formula, space group, system, theory, frequency at which the normalised accumulated lattice thermal conductivity reaches 50% [cm-1], frequency at which the normalised accumulated lattice thermal conductivity reaches 90% [cm-1]
CoInCr4Se8, F-43m, T/K = 300, r²SCAN, 41, 127
In4SnSe8, R3m, at 600 K, r²SCAN+rVV10, 22, 67
Ca4NiO6, R-3c, at 600 K, r²SCAN+U, 98, 333
CuCrHfS4, Imma, T/K = 600, r²SCAN, 38, 132